Calculated properties

[r2SCAN+U] SrFe₃(P₂O₇)₂ (space group P2₁/c), evaluated at temperature T = 600 K: lattice thermal conductivity κ_L in the a direction = 1.9 W/m-K, phonon thermal conductivity along b = 1.6 W/m-K, κ_ph ∥ c = 1.9 W/m-K
[r2SCAN+rVV10] ordered HfSe₀.₅S₁.₅ (space group P3̄m1), evaluated at temperature T = 600 K: κ_lat = 4.2 W/m-K, lattice thermal conductivity without isotope scattering = 4.2 W/m-K, lattice thermal conductivity at a grain size of 100 nm = 2.7 W/m-K, phonon thermal diffusivity = 2.4 mm²/s, C_V per unit volume = 1.75 MJ/(m³ K), heat-capacity-weighted anharmonic linewidth-to-frequency ratio in percent = 6.2
[r2SCAN+rVV10] calcium magnesium arsenide Ca₂MgAs₂ (space group Cmc2₁), evaluated at temperature T = 300 K: κ_lat = 3.2 W/m-K, lattice thermal conductivity without isotope scattering = 3.2 W/m-K, lattice thermal conductivity at a grain size of 100 nm = 2.3 W/m-K, phonon thermal diffusivity = 2.1 mm²/s, C_V per unit volume = 1.55 MJ/(m³ K), heat-capacity-weighted anharmonic linewidth-to-frequency ratio in percent = 1.4
[r2SCAN] titanium iron nickel antimonide Ti₂FeNiSb₂ (space group R3m), evaluated at temperature T = 600 K: lattice thermal conductivity κ_L in the a direction = 8.2 W/m-K, phonon thermal conductivity along b = 8.2 W/m-K, κ_ph ∥ c = 8.1 W/m-K
[r2SCAN] cerium ruthenium arsenide CeRu₄As₁₂ (space group Im3̄), evaluated at temperature T = 600 K (remark: metallic, and in good metals electrons carry most of the heat; the lattice part leaves out scattering by electrons, so may be too high): κ_lat = 3.2 W/m-K, lattice thermal conductivity without isotope scattering = 3.3 W/m-K, lattice thermal conductivity at a grain size of 100 nm = 2.5 W/m-K, phonon thermal diffusivity = 1.4 mm²/s, C_V per unit volume = 2.23 MJ/(m³ K), heat-capacity-weighted anharmonic linewidth-to-frequency ratio in percent = 1.2
[r2SCAN] Sr₆HoSc(BO₃)₆ (space group R3̄), evaluated at temperature T = 300 K: lattice thermal conductivity κ_L in the a direction = 1.6 W/m-K, phonon thermal conductivity along b = 1.6 W/m-K, κ_ph ∥ c = 1.8 W/m-K
[r2SCAN] YIn(PO₄)₂ (space group I4̄m2), evaluated at temperature T = 300 K: κ_lat = 7.1 W/m-K, lattice thermal conductivity without isotope scattering = 7.1 W/m-K, lattice thermal conductivity at a grain size of 100 nm = 5.1 W/m-K, phonon thermal diffusivity = 3.0 mm²/s, C_V per unit volume = 2.39 MJ/(m³ K), heat-capacity-weighted anharmonic linewidth-to-frequency ratio in percent = 1.6
[r2SCAN+rVV10] rubidium manganese chromium sulfide Rb₂MnCrS₄ (space group Fddd), evaluated at temperature T = 300 K: κ_lat = 0.95 W/m-K, lattice thermal conductivity without isotope scattering = 0.96 W/m-K, lattice thermal conductivity at a grain size of 100 nm = 0.84 W/m-K, phonon thermal diffusivity = 0.68 mm²/s, C_V per unit volume = 1.40 MJ/(m³ K), heat-capacity-weighted anharmonic linewidth-to-frequency ratio in percent = 4.2
[r2SCAN] Na5NpO6 (space group C2/m), at 300 K: lattice thermal conductivity κ_L in the a direction = 2.7 W/m-K, phonon thermal conductivity along b = 2.6 W/m-K, κ_ph ∥ c = 2.6 W/m-K
[r2SCAN+U] wolframite-type NiMoO₄, evaluated at temperature T = 300 K: κ_lat = 8.6 W/m-K, lattice thermal conductivity without isotope scattering = 8.8 W/m-K, lattice thermal conductivity at a grain size of 100 nm = 6.2 W/m-K, phonon thermal diffusivity = 3.0 mm²/s, C_V per unit volume = 2.88 MJ/(m³ K), heat-capacity-weighted anharmonic linewidth-to-frequency ratio in percent = 1.9
[r2SCAN+rVV10] UP₂S₆ (space group P4₂/m), evaluated at temperature T = 300 K: κ_lat = 2.2 W/m-K, lattice thermal conductivity without isotope scattering = 2.2 W/m-K, lattice thermal conductivity at a grain size of 100 nm = 1.3 W/m-K, phonon thermal diffusivity = 1.6 mm²/s, C_V per unit volume = 1.39 MJ/(m³ K), heat-capacity-weighted anharmonic linewidth-to-frequency ratio in percent = 2.0
[r2SCAN] copper molybdenum sulfide Cu₃MoS₄ (space group P4̄3m), evaluated at temperature T = 300 K (remark: metallic, and in good metals electrons carry most of the heat; the lattice part leaves out scattering by electrons, so may be too high): κ_lat = 3.2 W/m-K, lattice thermal conductivity without isotope scattering = 3.2 W/m-K, lattice thermal conductivity at a grain size of 100 nm = 2.1 W/m-K, phonon thermal diffusivity = 1.7 mm²/s, C_V per unit volume = 1.86 MJ/(m³ K), heat-capacity-weighted anharmonic linewidth-to-frequency ratio in percent = 2.5
[r2SCAN+rVV10] potassium magnesium tin sulfide K₂MgSn₂S₆ (space group C2/m), evaluated at temperature T = 300 K: lattice thermal conductivity κ_L in the a direction = 2.9 W/m-K, phonon thermal conductivity along b = 2.5 W/m-K, κ_ph ∥ c = 1.4 W/m-K
[r2SCAN+U+rVV10] MnMo2O8 (space group P-1), at 600 K: κ_lat = 4.4 W/m-K, lattice thermal conductivity without isotope scattering = 4.4 W/m-K, lattice thermal conductivity at a grain size of 100 nm = 3.3 W/m-K, phonon thermal diffusivity = 1.5 mm²/s, C_V per unit volume = 2.96 MJ/(m³ K), heat-capacity-weighted anharmonic linewidth-to-frequency ratio in percent = 3.2
[r2SCAN] Zn₂Ge₂As₃P (space group C2), evaluated at temperature T = 300 K: lattice thermal conductivity κ_L in the a direction = 19 W/m-K, phonon thermal conductivity along b = 20 W/m-K, κ_ph ∥ c = 19 W/m-K
[r2SCAN] 6H-SiC (space group P6₃mc), evaluated at temperature T = 600 K: lattice thermal conductivity κ_L in the a direction = 160 W/m-K, phonon thermal conductivity along b = 160 W/m-K, κ_ph ∥ c = 100 W/m-K
[r2SCAN+U] magnesium iron oxide Mg₂FeO₄ (space group Cmmm), evaluated at temperature T = 600 K: lattice thermal conductivity κ_L in the a direction = 7.2 W/m-K, phonon thermal conductivity along b = 6.9 W/m-K, κ_ph ∥ c = 18 W/m-K
[r2SCAN] MgZnS2 (space group Pmc21), at 300 K: κ_lat = 14 W/m-K, lattice thermal conductivity without isotope scattering = 15 W/m-K, lattice thermal conductivity at a grain size of 100 nm = 6.7 W/m-K, phonon thermal diffusivity = 8.2 mm²/s, C_V per unit volume = 1.74 MJ/(m³ K), heat-capacity-weighted anharmonic linewidth-to-frequency ratio in percent = 1.0
[r2SCAN] Li₄As₂O₇ (space group P1̄), evaluated at temperature T = 300 K: lattice thermal conductivity κ_L in the a direction = 7.3 W/m-K, phonon thermal conductivity along b = 7.0 W/m-K, κ_ph ∥ c = 6.5 W/m-K
[r2SCAN] double perovskite La₂MgZrO₆, evaluated at temperature T = 600 K: κ_lat = 2.1 W/m-K, lattice thermal conductivity without isotope scattering = 2.1 W/m-K, lattice thermal conductivity at a grain size of 100 nm = 1.7 W/m-K, phonon thermal diffusivity = 0.71 mm²/s, C_V per unit volume = 2.95 MJ/(m³ K), heat-capacity-weighted anharmonic linewidth-to-frequency ratio in percent = 6.4
[r2SCAN+rVV10] Cs₃SbS₄ (space group Pnma), evaluated at temperature T = 300 K: lattice thermal conductivity κ_L in the a direction = 0.27 W/m-K, phonon thermal conductivity along b = 0.31 W/m-K, κ_ph ∥ c = 0.28 W/m-K
[r2SCAN] SrBi2O6 (space group P-31m), at 300 K: lattice thermal conductivity κ_L in the a direction = 7.2 W/m-K, phonon thermal conductivity along b = 7.2 W/m-K, κ_ph ∥ c = 3.6 W/m-K
[r2SCAN] Zn2As2O7 (space group C2/c), at 300 K: lattice thermal conductivity κ_L in the a direction = 1.9 W/m-K, phonon thermal conductivity along b = 2.5 W/m-K, κ_ph ∥ c = 2.9 W/m-K
[r2SCAN] ZnCoON (space group P4/nmm), evaluated at temperature T = 600 K: κ_lat = 8.6 W/m-K, lattice thermal conductivity without isotope scattering = 8.7 W/m-K, lattice thermal conductivity at a grain size of 100 nm = 5.6 W/m-K, phonon thermal diffusivity = 2.6 mm²/s, C_V per unit volume = 3.28 MJ/(m³ K), heat-capacity-weighted anharmonic linewidth-to-frequency ratio in percent = 4.9